Calculated properties

YCo3Si (space group P4/nmm)
functional: r2SCAN meta-GGA
remark: the magnetic order is undecided
net spin moment: 0.89 μB/atom

CeIn3 (space group No. 221)
functional: HSE06+D3
remark: in its own antiferromagnetic order
net spin moment: 0.00 μB/atom

C14H24Cl12MnN8Nb6 (space group No. 225)
functional: r2SCAN+rVV10
net spin moment: 0.08 μB/atom

CsCl-type ZrIr
functional: PBE0
net spin moment: 0.23 μB/atom

Ca4Ru2O9 (space group No. 14)
functional: r2SCAN meta-GGA
net spin moment: 0.00 μB/atom

TcI4 (technetium tetraiodide) (space group No. 13)
functional: r2SCAN+rVV10
net spin moment: 0.00 μB/atom

Ta4W3Cr (space group No. 123)
functional: r2SCAN meta-GGA
net spin moment: 0.09 μB/atom

UPtSn (space group P-62m), +0.5% uniaxial strain along [1-100]
functional: HSE06 hybrid DFT
net spin moment: 1.04 μB/atom